Computed values

Task: estimate the HSE06+D3 result for monoclinic S1 Se3 (C2) (ordered, space group C2, 50% unlike pairs).
Answer: energy relative to the P1 order -8.043 meV/atom